With vdW-DF-cx, we obtain for Bi2HfO4Se (P4/mmm) a calculated E_g (direct) of 1.41 eV. Calculations on Na₅SbS₄I₂ (Amm2) with r2SCAN+rVV10 yield a volume per atom of 29 Å^3/atom. With PET-MAD-S 1.6 (machine-learned potential), we obtain for tantalum niobium carbide (TaNb₂C₃) (P-3m1) a formation energy of -0.7 eV atom⁻¹. Calculations on intermetallic Sc₄Hf₆Ni₉ (P-1) with r2SCAN yield a theoretical density of 9.48 g/cm^3, an E_hull (compound itself excluded from the hull) of 95 meV/atom, a cohesive energy of the solid of 5.43 eV atom⁻¹ and a density of states at the Fermi energy of 0.72 per eV per atom. Calculations on LiNiRuGe (Pnma) with r2SCAN yield a volume per atom of 12 Å^3/atom. With PBE, we obtain for strontium aluminum indium sulfide (Sr₂Al₃InS₈) (Pm) a theoretical density of 3.003 g/cm^3, a mean nearest-neighbour (NN) spacing of 2.405 Å, a lattice parameter along the a axis of 6.083 Å, a unit-cell parameter b of 10.68 Å, a length of lattice vector c of 6.129 Å and a cell angle beta (conventional cell) of 119.4 degrees. With LAK, we obtain for GeSc4Te7 (P-3m1) a hole effective mass m_h* harmonically averaged over directions of 0.409 m_e. Calculations on KMgH3 (Pm-3m) with PBE yield a hole effective mass m_h* harmonically averaged over directions of 0.697 m_e. With HSE06, we obtain for RbVB₂O₆ (Cc) a calculated band gap E_g of 4.1 eV. With r2SCAN, we obtain for tungsten silicide (W₂Si₃) (I4/mmm) a mean density of states in a window of roughly ±0.2 eV centred on E_F of 0.537 states/eV per atom, a directionally averaged bare plasma frequency of 5.380 eV, an in-plane Drude plasma frequency of 5.600 eV, a ħω_p,c of 4.910 eV, a ρ_0λ averaged over transport directions of 9.578 10⁻¹⁶ Ω m² and a resistivity–mean free path product in the basal plane of 8.644 10⁻¹⁶ Ω m². With PBEsol, we obtain for rock-salt barium sulfide (Fm-3m) (-2.4% biaxial strain in the (110) plane) a minimum optical phonon frequency ω_min at the Γ point (imaginary modes negative) of 141.3 1/cm, an average high-frequency dielectric constant of 5.146 and an isotropically averaged refractive index n(λ → ∞) of 2.269. Measurements on unstrained BaS (B1, rock salt, Fm-3m) find a refractive index of 2.155 (at 589 nm). Measurements on unstrained BaS (rock-salt, Fm-3m) find an electronic permittivity of 4.5. With r2SCAN, we obtain for AgBiO2 (P21/m) a high-frequency dielectric constant ε_∞ (r2SCAN) of 5.72.